Computed values

Compound, Symmetry, Case, Theory, Remark, Result
Cl1 F4 Fr1, C2/c, -, r²SCAN, -, mean phonon frequency (Fr) 41 cm-1; mean phonon frequency (Cl) 354 cm-1; mean phonon frequency (F) 225 cm-1
Sc6Ir7Al16, Fm-3m, "(100) surface, ending in 4 Al over Sc and, on the other side, ending in 4 Al over Sc4Ir3", r²SCAN, -, mean surface energy 1.87 J/m²; mean tensile surface stress averaged over directions 1.0 N/m
Ni1 Pt2 Zn3, P3̄m1, -, r²SCAN, -, magnetic moment 0.00 μB per atom
Ag1 Bi1 Sn1, R3̄m, -, r2SCAN+rVV10, -, nearest neighbours (Ag–Sn) 2.76 Å; nearest neighbours (Ag–Bi) 3.00 Å
Th3Sb4, I-43d, holes, HSE06 + spin-orbit coupling, -, Seebeck coefficient at 900 K (doping 1e+18 per cm³) 15 μV/K; Seebeck coefficient at 900 K (doping 1e+19 per cm³) 29 μV/K; Seebeck coefficient at 900 K (doping 1e+20 per cm³) 132 μV/K; Seebeck coefficient at 900 K (doping 1e+21 per cm³) 104 μV/K
monoclinic La₂Ti₂O₇, -, "Tiᵢ defect, at the chemical potential limit most favorable to the defect", r2SCAN with HSE06 band edges, further charges may be stable, formation energy with Fermi level at valence band top (charge +4) -13.74 eV; formation energy with Fermi level at valence band top (charge +3) -10.14 eV; formation energy with Fermi level at valence band top (charge +2) -6.17 eV
Ca1 Cd2 O4 Sr1, Cmmm, -, r²SCAN, -, field gradient Vzz (Sr) 2.50 ×10²¹ V/m²; field gradient's asymmetry (Sr) 0.42; quadrupole coupling size (Sr) 18.4 MHz; highest NQR line (Sr) 3.02 MHz; field gradient Vzz (Ca) 0.77 ×10²¹ V/m²; field gradient's asymmetry (Ca) 0.72
F1 H1 Mg9 O11 Zn2, P2₁/m, -, r2SCAN+rVV10, -, volume 9.3 Å³ per atom
Ce2 Se5 U1, Pnma, -, r2SCAN+rVV10, -, effective density of valence states at 300 K 1.1e+20 per cm³; distance to the next valence band of its spin 0.00 eV; distance to the valence top of the other spin 0.65 eV
As1 P1 Ru2 Y1, I4mm, -, GGA-PBEsol, -, density of states within about 0.2 eV of the Fermi level 0.387 states/eV per atom; shear modulus (Hill average) 87.31 GPa; Young's modulus (Hill average) 222.7 GPa; elastic constant C11 308.0 GPa; elastic constant C12 123.4 GPa; elastic constant C13 98.83 GPa
Chevrel-phase Mo₃Te₄ (101̄1)/cubic BAs (110), -, -, r2SCAN+rVV10, -, shortest distance across 2.39 Å; interface dipole 0.06 eV
Cu1 K1 Se3 U1, Cmcm, -, r2SCAN+rVV10, the magnetic order is undecided, magnetic moment 0.33 μB per atom
trigonal BeF₂ (101̄0)/tetragonal Ba₄As₂O (101) interface, -, -, r2SCAN+rVV10 with HSE06 band edges, -, valence offset (film less substrate) -8.42 eV; conduction offset (film less substrate) 1.51 eV
Cl6 K3 V1, P2₁/c, -, HSE, -, sizes of the largest moments within atomic spheres (V) 1.76 μB
Ru1 W7, C2/m, -, HSE, -, formation energy 0.10 eV per atom
Ba5 Bi2 O10, Cc, -, r²SCAN, -, rms displacement along one axis at 0 K (Ba) 0.041 Å; rms displacement along one axis at 0 K (Bi) 0.029 Å; rms displacement along one axis at 0 K (O) 0.067 Å
Ag3 Cu1 Sr3, C2/m, -, r²SCAN, -, nearest neighbours (Cu–Ag) 2.60 Å; nearest neighbours (Ag–Ag) 2.78 Å; nearest neighbours (Sr–Ag) 3.20 Å; nearest neighbours (Sr–Cu) 3.25 Å
Cu(IO3)2·2H2O, P21/c, -, r2SCAN+rVV10, -, elastic constant (C11) 66.1 GPa; elastic constant (C12) 19.4 GPa; elastic constant (C13) 28.3 GPa; elastic constant (C22) 40.7 GPa; elastic constant (C23) 29.3 GPa; elastic constant (C33) 77.2 GPa
S4 Sn1 Ti1, P222₁, -, PET-MAD-S 1.6 (machine-learned potential), -, formation energy -0.85 eV per atom
hexagonal MoTe₂ (0001)/orthorhombic As₂SO₆ (001), -, -, r2SCAN+rVV10, -, work of separation 0.24 J/m²; shortest distance across 3.37 Å; interface dipole 0.06 eV
Fe4 Pd1 Ti5, P4/mmm, -, r²SCAN, -, density 6.83 g/cm³
monoclinic ZnSiO₃ pyroxene, -, "V_Zn defect, Wyckoff position 4e at (0, 0.77, 0.25)", r2SCAN with HSE06 band edges, -, zero phonon line (electron capture at charge -1) 3.25 eV; relaxation energy (electron capture at charge -1) 1.40 eV; mean phonon energy (electron capture at charge -1) 78 meV; lower bound on the Huang Rhys factor (electron capture at charge -1) 17.9; classical barrier to nonradiative capture (electron capture at charge -1) 0.61 eV; emission peak if radiative (electron capture at charge -1) 1.85 eV
amorphous Al68Si32 oxynitride with 31% N, -, -, r2SCAN+rVV10, a learned potential made the glass, density 3.039 g/cm³; Young's modulus 172.819 GPa; mean coordination of the cations 4.283; mean bond length 1.794 Å; formation energy -2.491 eV/atom
Nb1 P1 Ti1, Pnma, -, r²SCAN, -, reflectance (450 nm) 50 %; reflectance (550 nm) 55 %; reflectance (633 nm) 57 %; reflectance (650 nm) 57 %
Br8 Hg2 Pd1 Rb2, C2/m, -, r2SCAN+rVV10, without LO-TO splitting, highest zone-center phonon 252 cm⁻¹
TaHf3C4, Pm-3m, -, HSE, -, density of states within about 0.2 eV of the Fermi level 0.136 states/eV per atom
C₂H₅LiO₂, Pbca, -, r2SCAN+rVV10, -, field gradient Vzz (Li) -0.183 ×10²¹ V/m²; field gradient's asymmetry (Li) 0.63; quadrupole coupling size (Li) 0.177 MHz; highest NQR line (Li) 0.094 MHz
Ca1 In4 Y1, Pmmm, -, r²SCAN, -, bulk modulus 53 GPa
Sr3Ga2P4, C2/c, -, r²SCAN, -, gap slope with pressure -13.0 meV/GPa; theoretical gap slope with log volume 0.69 eV; theoretical least direct gap slope with log volume 0.84 eV; hydrostatic bulk modulus 53.4 GPa
Cu3NbSeS3, R3m, "(10-11) surface, ending in half a plane of Cu over Se, from the bulk band edges", HSE, -, surface ionization energy 5.20 eV
Li2 Np1 Sc1 Te4, P2/m, -, r2SCAN+rVV10, -, formation energy -1.32 eV per atom
F6 In1 Ta1, P1, -, r²SCAN, -, strongest infrared line 550 cm-1; strongest infrared line's intensity 630 km/mol; total infrared intensity 2531 km/mol; highest polar longitudinal frequency 681 cm-1